First-principles data

## Hf₂RuPdBi₂ (I4̄2d), Sb substitutional on Bi, in the growth that favours it most
r²SCAN with HSE06 band edges results
formation energy with Fermi level at valence band top (charge 0): -0.08 eV

## Sr₂VN₃ (C2/c), Mo substitutional on vanadium
r²SCAN with HSE06 band edges results
remark: further charges may be stable
transition level above valence band (+1/0): 2.36 eV

## Y2RuPt3Al4 (P-4m2)
r2SCAN results
interband ε2 (0.5 eV): 82
interband ε2 (0.75 eV): 34
interband ε2 (1 eV): 35
interband ε2 (1.25 eV): 25
interband ε2 (1.5 eV): 21
interband ε2 (2 eV): 18

## HfZrO₄ (Pc), Sc–W defect pair (Sc_Hf–W_Hf), an ordered alloy
HSE06 results
remark: some electrons of Sc_Hf–W_Hf(-4) may be the host's own
net spin moment (charge -4): 1 μB